Computed values

compound & symmetry & method & mean distance between the tantalum site and the 4 closest atoms [Å] \\
\hline
Zr2TaCN & C2, No. 5 & r2SCAN & 2.204 \\